First-principles data

Crystal; Symmetry; Theory; Result
Zr2CuAl; P4/mmm; LDA; cell volume (Z = 1) 68.18 Å³
orthorhombic NaSr2BiS4 (sodium strontium bismuth sulfide); Cmmm; r2SCAN; "unit cell volume 417.4 Å³; number of atoms in the cell 16"
CaK2Se2; P-3m1; r2SCAN; cell volume (5 atoms) 157.9 Å³
monoclinic Hf4Te5S; C2/m; PBEsol; "unit cell volume 493.6 Å³; number of formula units Z 2; volume per atom 24.68 Å³"
cubic Li-Hg-Sn compound Li2HgSn; Fm-3m; r2SCAN; "cell volume V 297.6 Å³; number of formula units Z 4"
W3Ta4Mo5; Imm2; HISS; "unit cell volume 387.7 Å³; number of atoms in the cell 24"
rhombohedral Tl3CoF6 (thallium cobalt fluoride); R-3m; r2SCAN+U; "unit cell volume (hexagonal axes, 30 atoms) 565.8 Å³; volume per atom 18.86 Å³"
triclinic C6H12N6O9Pb; P-1; r2SCAN+rVV10; "cell volume 654.8 Å³; number of atoms in the cell 68; volume per atom 9.630 Å³"
monoclinic AgCdGaTe3 (silver cadmium gallium telluride); Cm; r2SCAN+rVV10; unit cell volume (Z = 2) 380.9 Å³
Li2MnSiO4; Pc; HSE06; unit cell volume (16 atoms) 170.6 Å³
trigonal Pb3ZnTaNbO9; P3m1; MACE-MPA-0 (machine-learned potential); "unit cell volume (15 atoms) 211.2 Å³; volume per atom 14.08 Å³"
LiScIrAs; F-43m; r2SCAN; "unit cell volume 238.4 Å³; number of atoms in the cell 16"
tetragonal V-Au compound V8Au; I4/mmm; PET-OMat-S (machine-learned potential); unit-cell volume (Z = 2) 250.6 Å³
K3US4; P2/c; r2SCAN+rVV10; "unit cell volume (Z = 2) 450.2 Å³; volume per atom 28.14 Å³"
orthorhombic Ba4Mg4AsP3O2; Amm2; r2SCAN; "unit cell volume 635.1 Å³; number of formula units Z 2; volume per atom 22.68 Å³"
La2Al2SeS3; Pm; HISS; "unit cell volume 177.7 Å³; number of formula units Z 1"